Computed values

At the HSE06 hybrid DFT level, interstitial magnesium (Mg_i) in MgZnTe2 (I-42d) shows a transition level above valence band (+2/+1) of 2.06 eV and a transition level below conduction band (+2/+1) of 0.73 eV.

According to HSE06 hybrid DFT, pyrite-type PbO2 has a theoretical band gap with spin-orbit coupling of 0.00 eV. Experimentally, PbO2 (β, P42/mnm) has an optical gap of 1.7 eV.

According to MACE-MPA-0 (machine-learned potential), MgY2GaO (P4/mmm) has a shear modulus (Hill average) of 51.56 GPa, a Young's modulus (Hill average) of 128.1 GPa, an elastic constant C11 of 157.8 GPa, an elastic constant C12 of 44.40 GPa, an elastic constant C13 of 53.16 GPa and an elastic constant C33 of 130.5 GPa.

At the r2SCAN meta-GGA level, MnCu2Zn (Fm-3m) (remark: metallic, and in good metals electrons carry most of the heat) shows a bulk over shear modulus of 3.03, a longitudinal sound speed of 4.71 km/s, a transverse sound speed of 2.25 km/s, a mean sound speed of 2.54 km/s, a Debye temperature of 323 K and a minimum lattice thermal conductivity of 0.94 W/(m K).

According to r2SCAN meta-GGA, Ti3W (Fm-3m) (at 300 K) has a cubic forces at classical thermal displacements percent of harmonic of 16, a four phonon percent of heat carrying phonons scattering of 5 and a tunnelling percent of conductivity of 4.

According to r2SCAN meta-GGA, Mg2C (Fm-3m) (at T = 600 K) has a frequency below which heat is carried (50%) of 179 cm-1 and a frequency below which heat is carried (90%) of 349 cm-1.

At the r2SCAN+SOC level, CuCd2GaTe4 (I-42m) (remark: The undoped crystal's own electrons and holes change the coefficient by 10 μV/K or more up to 10¹⁹ per cm³ at 900 K, and the second set's often at heavier doping and lower temperature too. Those values hang on the gap, and on giving electrons and holes the same relaxation time. r2SCAN usually makes a gap too narrow. HSE06 gives these bands a gap of 1.09 eV) shows a undoped conductivity over relaxation time (600 K) of 0.0077 ×10¹⁸ per Ω m s and a undoped conductivity over relaxation time (900 K) of 0.10 ×10¹⁸ per Ω m s.

According to r2SCAN meta-GGA, CaNiZnGe2 (I-4m2) has a resistivity times mean free path along worst axis of 14.7 ×10⁻¹⁶ Ω m².

At the r2SCAN meta-GGA level, MgZrMo3O12 (Pna21) shows a density of 3.25 g/cm³, an energy above competing phases of -6 meV/atom and a cohesive energy of 5.96 eV/atom.

At the r2SCAN+rVV10 level, PBr7 (Pnma) shows a hole mass (along b) of 5.5 m_e, a hole mass (along c) of 8.1 m_e and a hole mass (along a) of 10 m_e.

At the DFT (PBEsol) level, WB4 (P63/mmc) shows an isotropic shear modulus of 223 GPa, an isotropic Young's modulus of 540 GPa, an isotropic Poisson's ratio of 0.208, an elastic constant C11 of 572 GPa, an elastic constant C12 of 132 GPa and an elastic constant C13 of 108 GPa.

At the r2SCAN meta-GGA level, an iron-on-tungsten substitution (Fe_W) (site 1 of 2) in W2MoVTe8 (Pmm2) (site fraction 1/4) shows a density of states within about 0.4 eV of the Fermi level of 0.291 states/eV per atom, a spin polarisation near the Fermi level of 14.24 %, a net spin moment of the cell of 2.28 μB and a largest spin moment on one atom of 2.385 μB.

At the r2SCAN with the coupling to phonons level, Ca3Al4Si6 (P-3m1) shows a Sommerfeld coefficient γ in r2SCAN of 4.76 mJ/(mol K²).

According to r2SCAN+rVV10 and r2SCAN, Ca4Al2(CO3)(OH)12·5H2O (P1) has an electron Frohlich coupling of 2.65, an electron polaron binding of 196 meV, an electron polaron mass of 0.95 m_e, a hole Frohlich coupling of 23.7 and a mean longitudinal polar phonon of 71 meV.

At the r2SCAN+U level, LiUBr5 (C2/c) shows an effective density of valence states at 300 K of 2e+20 per cm³, a distance to the next valence band of its spin of 0.00 eV and a distance to the valence top of the other spin of 0.64 eV.

At the vdW-DF-cx level, Na4Ca2LaN2 (P-3m1) shows a net moment of 0.00 μB per atom.